MgZnS2 (Cm) by r2SCAN → mean Bader charge (Mg) 1.68 e, mean Bader charge (Zn) 0.98 e, mean Bader charge (S) -1.33 e
CaMgAgY (F-43m), +3.6% uniaxial strain along [110] by HSE06 → lowest optical phonon at the zone centre (negative if imaginary) 53.10 cm⁻¹
orthorhombic MgNiIn (No. 62), (100) facet, 4.3 Å film by PBEsol → surface energy 1.10 J/m²
tetragonal La4Bi2O (No. 139) by r2SCAN, for the best-conducting or the mean polarisation (remark: above a zero of ε1 at 1.50 eV that is too damped to count) → energy of the lowest plasmon for the best-conducting or the mean polarisation 8.81 eV
rhombohedral strontium nitride (No. 167) by r2SCAN → field gradient Vzz (Sr) 13.3 ×10²¹ V/m², field gradient's asymmetry (Sr) 0.49, quadrupole coupling size (Sr) 98.3 MHz, highest NQR line (Sr) 16.1 MHz, field gradient Vzz (N) 1.15 ×10²¹ V/m², field gradient's asymmetry (N) 0.00
orthorhombic SrY3S4 (No. 65) by r2SCAN → permittivity at 633 nm (ε1) -4.2, permittivity at 633 nm (ε2) 1.3
tetragonal CaAgBi2 (No. 129) by PET-MAD-S 1.6 (machine-learned potential) → volume 27.1 Å³ per atom
MnCo2Al3 (P4/mmm), (100) surface, ending in half a plane of Al over MnCo2 by r2SCAN → tensile surface stress averaged over directions 2.0 N/m
monoclinic ordered Cs0.5Rb0.5H2N (No. 6), +3% biaxial strain in the (001) plane by HSE06+BSE → binding energy of the lowest direct exciton 1.002 eV, energy of the lowest bright exciton 2.400 eV
monoclinic CaNi9Si3 (No. 12) by r2SCAN → electrons per atom (filled shells, Ni 3d) 8.9, band centre from the Fermi level (filled shells, Ni 3d) -2.02 eV, electrons per atom (filled shells, Si 3p) 3.2, band centre from the Fermi level (filled shells, Si 3p) -4.95 eV
tetragonal Zr6TiNb (No. 139) by r2SCAN (remark: metallic, and in good metals electrons carry most of the heat) → bulk over shear modulus 4.11, longitudinal sound speed 4.23 km/s, transverse sound speed 1.82 km/s, mean sound speed 2.05 km/s, Debye temperature 218 K, minimum lattice thermal conductivity 0.56 W/(m K)
monoclinic In3AsP2 (No. 9) by r2SCAN+rVV10 → density 5.06 g/cm³, energy above competing phases 2 meV/atom, cohesive energy 3.37 eV/atom
triclinic C16H14FeN5O3S (No. 2) by r2SCAN+rVV10 → nearest neighbours (Fe–N) 1.68 Å, nearest neighbours (C–S) 1.77 Å
monoclinic ZnAu2Cl8 (No. 15) by r2SCAN+rVV10 → energy above hull 0.0 meV/atom, cohesive energy 2.54 eV/atom, density 4.55 g/cm³, formation energy with spin-orbit coupling -0.746 eV/atom
monoclinic Mn2NbO3(PO4) (No. 8) by r2SCAN+U → hole mass (along [10−1]) 2.1 m_e, hole mass (along b) 6.7 m_e, hole mass (at 14° from [101]) 13 m_e
tetragonal La3Co2B2N3 (No. 139), (001) facet, top layer N, then La by r2SCAN → work function 2.03 eV
monolayer arsenene on Mo(110) by r2SCAN+rVV10 with HSE06 band edges (remark: this method failed a lab check: a barrier's change between two contacts, against spectra) → electron barrier 0.812 eV, hole barrier 1.293 eV
HfZrMo (I4mm) by r2SCAN → site moments (Hf) 0.18 μB, site moments (Zr) 0.21 μB, site moments (Mo) -0.07 μB
monoclinic YSc3Zr2N6 (No. 12) by r2SCAN → volume 12.1 Å³ per atom
tetragonal LiCdBN2 (No. 119), on the lattice of LiMgBN2 by LDA → hole mass (harmonic mean over directions) 0.867 m_e, elastic constant C11 139.9 GPa, elastic constant C12 164.6 GPa, elastic constant C13 160.7 GPa, elastic constant C33 213.8 GPa
orthorhombic RuPd7Pt (No. 44) by vdW-DF2 (remark: doubtful) → density of states within about 0.4 eV of the Fermi level 1.479 states/eV per atom, largest spin moment on one atom 2.153 μB, energy of mixing from RuPt8 and RuPd8 in the I4/mmm structure -6.457 meV/atom
tetragonal La2AgGa3Al4 (No. 115) by r2SCAN → width of hyperbolic range 0.00 eV, mean interband ε2 from 800 to 2500 nm 47
monoclinic Bi4I (No. 12) by r2SCAN+rVV10 → nearest neighbours (Bi–Bi) 3.02 Å, nearest neighbours (Bi–I) 3.09 Å
InAl4P4As (R3m), +1% uniaxial strain along [1-100] by GFN1-xTB (tight binding) → energy relative to the unstrained cell 0.589 meV/atom, uniaxial stress, positive in tension 0.851 GPa
orthorhombic CsNpVO6 (No. 74) by r2SCAN shifted to the HSE06 gap → refractive index at 589 nm (along a) 2.87, refractive index at 589 nm (along b) 2.60, refractive index at 589 nm (along c) 2.65
trigonal Cs2LiCrH6 (No. 164), spins alternating (10-10) planes by ωB97X → largest spin moment on one atom 2.945 μB
monoclinic HFeOSe (No. 6), -3% biaxial strain in the (010) plane, other dimensions held by PBEsol (remark: doubtful) → spin polarisation near the Fermi level 4.27 %
monoclinic Cu6Zn3Sn3Se4S8 (No. 8), tin-site vacancy, site 2a at 0.33 0 0.17, in the growth that favours it most by r2SCAN with HSE06 band edges → formation energy with Fermi level at valence band top (charge +2) 3.19 eV, formation energy with Fermi level at valence band top (charge 0) 3.48 eV, formation energy with Fermi level at valence band top (charge -3) 5.48 eV, formation energy with Fermi level at valence band top (charge -4) 7.03 eV
monoclinic In4P6N12S (No. 8), conduction electrons by r2SCAN+SOC (remark: The undoped crystal's own electrons and holes change the coefficient by 10 μV/K or more up to 10¹⁹ per cm³ at 900 K, and the second set's often at heavier doping and lower temperature too. Those values hang on the gap, and on giving electrons and holes the same relaxation time. r2SCAN usually makes a gap too narrow. HSE06 gives these bands a gap of 1.52 eV) → highest power factor over relaxation time (with a coefficient of at least 100 microvolt per K, 300 K) 6.2 ×10¹⁰ W/(m K² s)
cubic ScZr3Ru4 (No. 229), wavelength: 1550, thickness: 10 by r2SCAN, from the optical spectrum → plasma energy of the free electrons 5.26 eV
InSnBi (F-43m) by PBEsol → lowest optical phonon at the zone centre (negative if imaginary) 69.54 cm⁻¹
Ag2ZnAlF7 (Imma), F vacancy, site 4e at 0 0.25 0.86, in the growth that favours it most by r2SCAN with HSE06 band edges → formation energy with Fermi level at valence band top (charge +1) -0.85 eV, formation energy with Fermi level at valence band top (charge 0) 2.40 eV, formation energy with Fermi level at valence band top (charge -1) 4.52 eV